Calculations on the complex formed by substitutional F on the O site and an O vacancy defect in HfZrO₄ in #7 (ordered mixed crystal) with PBE0 yield a metastable (−/0) CTL above the VBM of 5.48 eV, a metastable (2−/−) CTL above the VBM of 5.49 eV and a metastable (3−/2−) CTL above the VBM of 5.48 eV.
Calculations on CsCeNiS3 in Cmcm with r2SCAN+rVV10 yield an average Cs Bader charge of 0.81 e, an average Ce Bader charge of 1.90 e, an average Ni Bader charge of 0.54 e and an average S Bader charge of -1.08 e.
With DFT (r2SCAN), we obtain for Sr3Al4O9 in P-1 an elastic modulus c44 of 43.3 GPa, an elastic modulus c55 of 38.8 GPa, an elastic modulus c66 of 30.9 GPa, an elastic modulus c14 of -2.4 GPa, an elastic modulus c15 of -4.1 GPa and an elastic modulus c16 of 10.1 GPa.
With DFT (PBEsol), we obtain for β-Ga₂O₃ in #12 (-1.5% equibiaxial strain in (010)) a strain energy Es of 5.220 meV per atom and an average in-plane stress (σxx + σyy)/2 (tensile > 0) of -5.342 GPa.
Calculations on C₅H₆BiCl₄N in #9 with r2SCAN+rVV10 yield a Bi quadrupolar coupling magnitude of 192 MHz and a highest ν_NQR(Bi) of 31.6 MHz.
With SevenNet-0 (machine-learned potential), we obtain for Ba₃Hf₂O₇ in #139 an enthalpy of formation of -3.3 eV atom⁻¹.
With DFT (r2SCAN), we obtain for the (111) face of FeN in #216 (terminated by N over Fe) a work function φ of 6.0 eV.
With Boltzmann equation in r2SCAN, we obtain for Rb₂MgTe₂ in #72 a coherence fraction κC/(κP + κC) at 300 K from r2SCAN BTE calculations of 12.50 %, a max-to-min anisotropy ratio of the phonon thermal conductivity at 300 K from r²SCAN BTE calculations of 2.09, a κ_lat along the lowest-conductivity axis (T = 300 K, BTE, r²SCAN) of 0.49 W/(m K), an average relative linewidth ⟨Γ/ω⟩ at 300 K from the r2SCAN phonon Boltzmann equation of 3.32 % and a Tr(κL)/3 (r2SCAN, T = 300 K) of 0.701 W/(m K).
Calculations on Ba₆As₃O in #36 with r2SCAN+rVV10 yield a per-atom electron population of the occupied O(2p) states of 5.3 and an occupied O 2p band center relative to the Fermi level of -3.93 eV.
Calculations on Ni₂TaIn in #123 with DFT (r2SCAN) yield a per-atom electron population of the occupied In(5p) states of 2.5 and an occupied In 5p band center relative to the Fermi level of -4.00 eV.
With DFT (r2SCAN), we obtain for Y4Ga2S in C2/m a per-atom electron population of the occupied S(3p) states of 4.6 and an occupied S 3p band center relative to the Fermi level of -5.08 eV.
With r2SCAN+rVV10, we obtain for AlCl₃·6H₂O in #167 a per-atom electron population of the occupied Cl(3p) states of 5.6 and a VBM-referenced center of mass of the occupied Cl 3p partial DOS of -0.78 eV.
With r2SCAN+U, we obtain for FeAlTeO₆ in #163 a magnetic moment per atom of 0.0 μ_B/atom.
Calculations on Sr2MgMoO6 in I4/m with DFT (r2SCAN) yield a mass per unit volume of 5.29 g/cc.
With DFT (r2SCAN), we obtain for Ca₆Cu₂Si₇ in #12 a plasma frequency of 3.31 eV, a root-mean-square Fermi velocity of 5.41 ×10⁵ m/s, a ρλ of 27.2 ×10⁻¹⁶ Ω m², a minimum unscreened plasma frequency of 0.94 eV, a largest principal plasma frequency of 4.28 eV and a ρλ along the most favorable axis of 15.1 ×10⁻¹⁶ Ω m².
Calculations on La₃Zr in #139 with DFT (r2SCAN) yield a CIELAB lightness L* of 87, an a* coordinate in CIELAB color space of 0.00, a CIELAB b* of 0.00 and a CIE 1976 a,b chroma of 0.00.
Calculations on Fr₄Cu₃F₁₀ in #12 with DFT (r2SCAN) yield a magnetic moment per atom of 0.2 μ_B/atom.
Calculations on holes in Ca₂RuH₆ in #225 with HSE06 with spin–orbit coupling (remark: The holes are so heavy that they may hop rather than move in bands, which the calculation assumes) yield a maximum S²σ/τ at 300 K of 8.4 ×10¹⁰ W/(m K² s), a maximum S²σ/τ at 600 K of 7.2 ×10¹⁰ W/(m K² s) and a maximum S²σ/τ at 900 K of 8.2 ×10¹⁰ W/(m K² s).
Calculations on BaMgMnS3 in Cmcm with DFT (r2SCAN) yield a Ba root mean square displacement (1D RMSD) at 0 K of 0.042 Å, a Mg root mean square displacement (1D RMSD) at 0 K of 0.064 Å, a Mn root mean square displacement (1D RMSD) at 0 K of 0.048 Å and a S root mean square displacement (1D RMSD) at 0 K of 0.055 Å.
Calculations on Mg₄Zn in #87 with DFT (r2SCAN) yield an elastic modulus c11 of 61.4 GPa, an elastic modulus c12 of 25.5 GPa, an elastic modulus c13 of 40.1 GPa, an elastic modulus c33 of 57.3 GPa, an elastic modulus c44 of 33.8 GPa and an elastic modulus c66 of 15.0 GPa.
Calculations on Ba₂Fe₂Si₂C in #12 with DFT (r2SCAN) yield a plasma frequency of 2.29 eV, a root-mean-square Fermi velocity of 2.89 ×10⁵ m/s, a ρλ of 29.3 ×10⁻¹⁶ Ω m², a minimum unscreened plasma frequency of 1.08 eV, a largest principal plasma frequency of 3.19 eV and a ρλ along the most favorable axis of 16.3 ×10⁻¹⁶ Ω m².
Calculations on BaPtSn in #12 with DFT (r2SCAN) (remark: metallic, and in good metals electrons carry most of the heat) yield a B/G of 1.88, a longitudinal wave velocity of 2.72 km/s, a transverse wave speed cT of 1.52 km/s, an average elastic wave velocity vm of 1.69 km/s, a T_Debye of 163 K and a minimum lattice contribution to the thermal conductivity of 0.34 W/(m K).
Calculations on NbMo in #221 with DFT (r2SCAN) yield a free-carrier plasma energy without interband screening of 8.37 eV, a lowest plasmon energy of 11.00 eV, a quasi-static Q_LSPR (−ε1/ε2) at 633 nm of 0.17, a solar absorptance of an opaque sample of 32 %, a T_lum (film thickness 10 nm) of 20 % and an average interband ε₂ between 800 and 2500 nm of 31.
Calculations on the (120) face of Ba₂AlGe₂ in #72 with DFT (r2SCAN) yield a surface energy of 0.5 J/m².